r2SCAN + spin-orbit coupling gives electrons in Mo3Se4S2 (P3m1) (remark: The undoped crystal's own electrons and holes change the coefficient by 10 μV/K or more up to 10¹⁸ per cm³ at 600 K and up to 10¹⁹ at 900 K, and the second set's often at heavier doping and lower temperature too. Those values hang on the gap, and on giving electrons and holes the same relaxation time. r2SCAN usually makes a gap too narrow. HSE06 gives these bands a gap of 0.83 eV) a Seebeck coefficient (1e+18 cm⁻³ doping, 600 K) of -425 uV/K, a Seebeck coefficient (1e+19 cm⁻³ doping, 600 K) of -355 uV/K, a Seebeck coefficient (1e+20 cm⁻³ doping, 600 K) of -162 uV/K and a Seebeck coefficient (1e+21 cm⁻³ doping, 600 K) of -24 uV/K.

MACE-MPA-0 (machine-learned potential) gives Si6GeC5 (P31m) (+4.5% shear strain between [1-100] and [0001]) a minimum optical phonon frequency ω_min at the Γ point (imaginary modes negative) of 163.3 1/cm.

r2SCAN+rVV10 gives CeRbSe4 (P4/nbm) a shortest Se–Se distance of 2.40 Å, a minimum Ce–Se interatomic distance of 3.07 Å and a minimum Rb–Se interatomic distance of 3.54 Å.

hybrid DFT (HSE06) predicts that V2ZrCrO6 (R3) has a calculated E_g (direct) of 1.15 eV.

r2SCAN+rVV10 gives amorphous La45Te55 oxide (remark: a learned potential made the glass) a harmonic lattice specific heat C_V at 500 K of 0.393 kJ/(kg K) and a harmonic lattice specific heat C_V at 600 K of 0.404 kJ/(kg K).

CAM-B3LYP predicts that CdPb4STe4 (R-3m) (6 GPa) has a calculated E_gap of 2.7 eV.

DFT (PBEsol) gives HgZn5S4Te2 (R3) (+4.5% shear strain between [11-20] and [0001]) a minimum optical phonon frequency ω_min at the Γ point (imaginary modes negative) of 40.24 1/cm.

hybrid DFT (HSE06) gives a manganese-for-tantalum substitution (Mn_Ta) in titanite-type TaAlCaO5 a triple acceptor level (−2/−3) below E_c of 1.21 eV.

r2SCAN+U gives IrNiLaO6 (P312) an n-type DOS effective mass of 2.9 m_0, an effective conduction band density of states (300 K) of 1.2e+20 cm⁻³, a separation between the lowest conduction band and the next one of the same spin of 0.14 eV, an effective mass (holes) of 10 m_0, a density of states effective mass of holes of 10 m_0 and a 300 K effective density of valence-band states N_V of 8e+20 cm⁻³.

HSE06+BSE predicts that SO2 (P212121) has a binding energy E_b of the lowest-energy direct exciton of 3.613 eV and a lowest bright exciton energy of 3.309 eV.

revTPSS gives NbScN2 (P3m1) a N(E) within ~0.4 eV of E_F of 0.273 states/eV per atom.

DFT (r2SCAN) gives Ag4Sr3Ge4 (Immm) an unscreened Drude plasma frequency ħω_p of 4.02 eV, a minimum unscreened ħω_p over polarizations of 3.81 eV, an energy of the lowest-lying plasmon of 12.24 eV, a solar absorptance of an opaque sample of 48 %, a daylight transmission at 10 nm thickness of 46 % and an energy width ΔE of the hyperbolic window of 0.00 eV.

r2SCAN+rVV10 gives Ga5AgSe8 (P-42m) (at 300 kelvin) a cubic force at classical thermal amplitudes (% of harmonic) of 19, a % of heat-carrying phonon scattering from 4ph processes of 15 and a percentage contribution of tunneling to thermal conductivity of 5.

r2SCAN+U predicts that ZrCrF6 (I4/mmm) has an asymptotic Curie temperature of -5.9 K.

r2SCAN+rVV10 gives HgInTeI (P3m1) a mean atomic volume of 36 Å^3/atom.

r2SCAN+DMFT at 600 K with a fixed double counting, paramagnetic gives W2Mn3Si (P63/mmc) a DMFT bandgap E_g in the PM phase of 0.0 eV, a maximum instantaneous local moment along a single axis (DMFT) of 2.09 μ_B and a DMFT long-time local moment along one axis in the paramagnetic state, maximum over sites of 0.88 μ_B.